formula & symmetry & case & functional & remark & result \\
\hline
hexagonal GaN & - & under uniaxial strain of -2.4% in the [1-100] direction & PBEsol+D3 & - & energy relative to the unstrained structure 5.677 meV/atom; uniaxial stress (+ tensile, − compressive) -6.779 GPa \\
KCuZrSe3 & Cmcm & - & r2SCAN + SOC & The undoped crystal's own electrons and holes change the coefficient by 10 μV/K or more up to 10¹⁹ per cm³ at 600 K and up to 10¹⁹ at 900 K, and the second set's often at heavier doping and lower temperature too. Those values hang on the gap, and on giving electrons and holes the same relaxation time. r2SCAN usually makes a gap too narrow. HSE06 gives these bands a gap of 0.96 eV & undoped a-axis Seebeck coefficient at 600 K -47 μV K⁻¹; undoped a-axis Seebeck coefficient at 900 K -63 μV K⁻¹; intrinsic Seebeck coefficient along the b axis at 300 K -201 μV K⁻¹; intrinsic Seebeck coefficient along the b axis at 600 K -80 μV K⁻¹; intrinsic Seebeck coefficient along the b axis at 900 K -64 μV K⁻¹ \\
MnV2Se2S2 & C2/m & 300 K & r2SCAN & - & cubic force at classical thermal amplitudes (% of harmonic) 17; Γ_4ph as a percentage of Γ_total for heat-carrying phonons 8; percentage contribution of tunneling to thermal conductivity 5 \\
monolayer Bi2Se3 on PdTe2 & - & - & r2SCAN+rVV10 & - & unrelaxed W_sep 0.324 J/m2; interlayer spacing at the contact 3.05 angstrom; work function Φ of the contact 4.79 eV; VL shift on addition of the two-dimensional layer 0.0662 eV \\
CsYGe2Cl8 & P-1 & - & HSE06 & - & calculated E_g 4.3 eV \\
Nb2GaC & R-3m & - & r2SCAN & - & Nb 4d PDOS at E_F (states/eV/Nb atom) 0.65; Ga 4s PDOS at E_F (states/eV/Ga atom) 0.085; Ga 4p PDOS at E_F (states/eV/Ga atom) 0.21; C 2p PDOS at E_F (states/eV/C atom) 0.11 \\
CsMoO(P2O7) & P21/c & - & r2SCAN+U shifted to the HSE06 gap & - & refractive index at 589 nm for light polarized along b 1.75; principal refractive index at 589 nm (4° from a) 1.76; refractive index n for 589 nm light polarised almost normal to the a–b plane 1.83 \\
WSeS & P-3m1 & - & r2SCAN & - & hole effective mass in the Fröhlich model 0.80 mₑ; electron Fröhlich mass 0.55 mₑ \\